Simulation summary

UTlK<sub>2</sub>Cl<sub>6</sub> [C2/m] | r2SCAN+U | energy above the hull (EAH) 63 meV/atom | ρ<sub>calc</sub> 3.49 g/cm³